compound & space group & case & method & remark & result \\
\hline
orthorhombic palladium copper germanide (Pd$_{3}$Cu$_{2}$Ge) & Cmmm, #65 & uniaxial ε_[010] = -3%, ε$_{⊥}$ = 0 & PBEsol & without LO-TO splitting & highest optical phonon frequency at Γ 245 cm^-1 \\
triclinic LuMoO$_{4}$Cl & P-1, #2 & evaluated at temperature T = 300 K & r2SCAN & - & phonon frequency below which 50% of the heat is carried 44 cm^-1; phonon frequency below which 90% of the heat is carried 191 cm^-1 \\
monoclinic Ca-Rh-Ga-Sn compound Ca$_{2}$Rh$_{2}$GaSn$_{3}$ & Cm, #8 & - & r2SCAN & - & B$_{0}$ 74 GPa \\
monoclinic Sr-Au-In compound Sr$_{3}$Au$_{2}$In$_{4}$ & C2/m, #12 & - & r2SCAN & - & ħω_p (intraband, unscreened) 3.23 eV; minimum unscreened ħω_p over polarizations 2.33 eV; position of the lowest plasmon resonance 10.86 eV; plasmonic figure of merit −ε′/ε″ at 633 nm 0.27; solar absorptance α$_{s}$ (opaque) 42 %; visible light transmittance of a 10 nm film 26 % \\
BaSr4O5 & C2/m & - & PBEsol & - & isotropic aggregate V$_{S}$ 3.141 km/s; Debye temperature from elastic wave velocities 399.5 K \\
rhombohedral palladium titanium fluoride (PdTiF$_{6}$) & R-3, #148 & evaluated at temperature T = 600 K & r2SCAN & - & intragrain lattice thermal conductivity along a for a grain size of 100 nm 1.9 W/m-K; b-axis lattice thermal conductivity of a single 100 nm grain 1.9 W/m-K; phonon thermal conductivity in the c direction inside one 100 nm grain 2.4 W/m-K \\
tetragonal NbIr(101) grown on orthorhombic SrCaGe(001) & - & - & r2SCAN+rVV10 & this method failed a lab check: work of separation & W$_{sep}$ 1.96 J/m^2 \\
monoclinic Y$_{2}$Ru$_{2}$B$_{2}$C & C2/m, #12 & - & r2SCAN & - & C11 282 GPa; C12 85.4 GPa; C13 83.3 GPa; C22 223 GPa; C23 87.0 GPa; C33 237 GPa \\
orthorhombic strontium nickel plutonium nitride (SrNiPu$_{2}$N$_{4}$) & Cmcm, #63 & - & r2SCAN & - & g(E$_{F}$) 0.36 per eV per atom \\
a-Ga$_{0.12}$As$_{0.33}$Te$_{0.24}$Se$_{0.31}$ & - & - & r2SCAN+rVV10 & a learned potential made the glass; this method failed its lab check; its conductivities tend to be low & κ$_{AF}$ at 100 K 0.133 W/m-K; κ$_{AF}$ at 150 K 0.140 W/m-K; κ$_{AF}$ at 200 K 0.143 W/m-K; κ$_{AF}$ at 250 K 0.144 W/m-K; κ$_{AF}$ at 400 K 0.146 W/m-K; κ$_{AF}$ at 500 K 0.146 W/m-K \\
Ba6In2O & Fm-3m & (210) surface, ending in half a plane of Ba2In2 over Ba & r2SCAN & - & direction-averaged surface stress (tensile positive) 0.3 N/m \\
orthorhombic Ag-Au-Zn compound Ag$_{6}$AuZn & Amm2, #38 & - & r2SCAN & - & R(450 nm) 84 %; R(550 nm) 89 %; R(633 nm) 90 %; R(650 nm) 90 % \\